Simulation summary

With Meep, on r2SCAN with the gap of HSE06, we obtain for BeTe in F-43m a wire-grid ER (365 nm) of 0.8 dB and a wire-grid pass-axis transmission (365 nm) of 96 %.